Calculated properties

At the r²SCAN level, DyRh6Ta [Fm-3m, cubic] shows a volume of the unit cell (32 atoms) of 484.5 Å³.

According to r²SCAN, Co3GeSi2 [P21, monoclinic] has a unit cell volume (Z = 4) of 264.2 Å³.

At the PET-OMat-S (machine-learned potential) level, CaNiSb2V [F222, orthorhombic] shows a cell volume V of 440.3 Å³ and a number of formula units Z of 4.

At the r²SCAN+rVV10 level, Br5LaSr [P21/m, monoclinic] shows a unit cell volume of 473.3 Å³ and a number of formula units Z of 2.